Computed values

- Zr3Al3N (space group Fd-3m): HSE06 (remark: without scattering by electrons; metallic, and in good metals electrons carry most of the heat; the lattice part leaves out scattering by electrons, so may be too high) lattice thermal conductivity along a at 300 K by the Boltzmann equation in HSE06 8.82 W/(m K), lattice thermal conductivity along b at 300 K by the Boltzmann equation in HSE06 8.82 W/(m K), lattice thermal conductivity along c at 300 K by the Boltzmann equation in HSE06 8.82 W/(m K), mean lattice thermal conductivity with one isotope of each element at 300 K by the Boltzmann equation in HSE06 9.19 W/(m K), lattice thermal conductivity in its best direction at 300 K by the Boltzmann equation in HSE06 8.82 W/(m K)
- CuZn2GaTe4 (space group I-42m): HSE06 lattice thermal conductivity along a at 300 K by the Boltzmann equation in HSE06 10.51 W/(m K), lattice thermal conductivity along b at 300 K by the Boltzmann equation in HSE06 10.51 W/(m K), lattice thermal conductivity along c at 300 K by the Boltzmann equation in HSE06 10.97 W/(m K), free path beyond which half of the heat is carried at 300 K by the Boltzmann equation in HSE06 182.1 nm, mean lattice thermal conductivity with one isotope of each element at 300 K by the Boltzmann equation in HSE06 10.89 W/(m K), share of the heat-carrying phonons' scattering that is by four-phonon collisions at 300 K by the Boltzmann equation in HSE06 14.8 %
- Sb2SiO5 (space group C2/c): HSE06 lattice thermal conductivity along a at 300 K by the Boltzmann equation in HSE06 2.34 W/(m K), lattice thermal conductivity along b at 300 K by the Boltzmann equation in HSE06 2.14 W/(m K), lattice thermal conductivity along c at 300 K by the Boltzmann equation in HSE06 4.73 W/(m K), free path beyond which half of the heat is carried at 300 K by the Boltzmann equation in HSE06 6.6 nm, mean lattice thermal conductivity with one isotope of each element at 300 K by the Boltzmann equation in HSE06 3.06 W/(m K), share of the heat-carrying phonons' scattering that is by four-phonon collisions at 300 K by the Boltzmann equation in HSE06 12.3 %
- BaLa4Si3O13 (space group P21/m): HSE06 lattice thermal conductivity along a at 300 K by the Boltzmann equation in HSE06 1.45 W/(m K), lattice thermal conductivity along b at 300 K by the Boltzmann equation in HSE06 1.61 W/(m K), lattice thermal conductivity along c at 300 K by the Boltzmann equation in HSE06 1.56 W/(m K), free path beyond which half of the heat is carried at 300 K by the Boltzmann equation in HSE06 18.4 nm, mean lattice thermal conductivity with one isotope of each element at 300 K by the Boltzmann equation in HSE06 1.52 W/(m K), share of the heat-carrying phonons' scattering that is by four-phonon collisions at 300 K by the Boltzmann equation in HSE06 17.2 %
- geikielite (MgTiO3): HSE06 lattice thermal conductivity along a at 300 K by the Boltzmann equation in HSE06 11.47 W/(m K), lattice thermal conductivity along b at 300 K by the Boltzmann equation in HSE06 11.47 W/(m K), lattice thermal conductivity along c at 300 K by the Boltzmann equation in HSE06 10.48 W/(m K), free path beyond which half of the heat is carried at 300 K by the Boltzmann equation in HSE06 43.7 nm, mean lattice thermal conductivity with one isotope of each element at 300 K by the Boltzmann equation in HSE06 11.26 W/(m K), share of the heat-carrying phonons' scattering that is by four-phonon collisions at 300 K by the Boltzmann equation in HSE06 4.4 %; vs experiment: thermal conductivity = 6.7 W/(m K) (ceramic, 298 K, 1.7% porosity), thermal conductivity = 7.53 W/(m K) (commercial dielectric ceramic grade)
- Bi2Mg4O9 (space group P-3c1): HSE06 lattice thermal conductivity along a at 300 K by the Boltzmann equation in HSE06 6.93 W/(m K), lattice thermal conductivity along b at 300 K by the Boltzmann equation in HSE06 6.93 W/(m K), lattice thermal conductivity along c at 300 K by the Boltzmann equation in HSE06 8.28 W/(m K), free path beyond which half of the heat is carried at 300 K by the Boltzmann equation in HSE06 84.9 nm, mean lattice thermal conductivity with one isotope of each element at 300 K by the Boltzmann equation in HSE06 7.44 W/(m K), share of the heat-carrying phonons' scattering that is by four-phonon collisions at 300 K by the Boltzmann equation in HSE06 2.4 %